Simulation summary

Crystal & Space group & Theory & Result \\
\hline
AuB$_{2}$Rh$_{5}$Sc$_{2}$ & P4/mmm, tetragonal & r²SCAN & unit cell volume (Z = 1) 141.0 Å³ \\
Au8Sn2SiGeSb4 & C2/m & HSE06 & unit cell volume (32 atoms) 699.2 Å³ \\
Cu24NiSn4W3S32 & I-42m & r²SCAN & unit cell volume 2378 Å³; number of atoms in the cell 128; volume per atom 18.58 Å³ \\
Cu2MgSiSe2S2 & Pmn21 & HSE06 & unit cell volume 328.8 Å³; number of atoms in the cell 16 \\
Ti5Ga & Cmmm & TM & conventional cell volume (12 atoms) 196.6 Å³ \\
GaInO$_{6}$Sc$_{2}$ & R3, rhombohedral & GGA-PBE & unit cell volume (hexagonal axes) 353.8 Å³; number of formula units Z 3 \\
IrPt$_{4}$ & I4/m, tetragonal & GGA-PBE & unit-cell volume (Z = 2) 153.8 Å³ \\
CdSeTeZn & P3m1, trigonal & LDA & volume of the conventional unit cell 222.1 Å³; number of formula units Z 2; volume per atom 27.76 Å³ \\